Formula  Symmetry  Method  Strongest infrared line wavenumber [cm^-1]  Intensity of the strongest IR band [km/mol]  Total intensity of the IR-active modes [km/mol]  Highest polar longitudinal optical phonon frequency [cm^-1]
CdAs  #61  r2SCAN  188  101  394  205
CuCeS<sub>2</sub>  #14  r2SCAN and PBEsol+U  188  463  1769  307
SrMo<sub>2</sub>O<sub>16</sub>P<sub>4</sub>  #14  r2SCAN+U and HSE06  962  3423  22513  1271
BeZnTe<sub>2</sub>  #122  r2SCAN+rVV10 and r2SCAN  446  491  1040  465
CrAsO4  Cmmm  r2SCAN+U and HSE06  487  1496  5192  867
NbMnO<sub>3</sub>  #2  r2SCAN+U and HSE06  478  1183  4689  757
In2AlSb3  I-4m2  r2SCAN+rVV10 and r2SCAN  292  403  953  316
TmKS<sub>2</sub>  #166  r2SCAN  183  1056  1346  303
KAuF4  I4/mcm  r2SCAN  580  323  812  631
vacancy-ordered double perovskite PtRb<sub>2</sub>I<sub>6</sub>  -  r2SCAN+rVV10 and r2SCAN  50  157  244  184
Ga<sub>3</sub>AsSe<sub>3</sub>  #8  r2SCAN+rVV10 and r2SCAN  283  247  1368  307
TaMgBaN<sub>3</sub>  #63  r2SCAN  366  2796  8874  858
Mo2O3  R-3c  r2SCAN+U and HSE06  478  1811  3924  655
Ca2LaRuO6  Pc  r2SCAN and HSE06  508  1299  10854  710
CdCl2-type NiCl2  R-3m  r2SCAN+U+rVV10 and HSE06  225  293  330  301
Ca2MgMnSe4  P2/m  r2SCAN and PBEsol+U  177  726  2790  285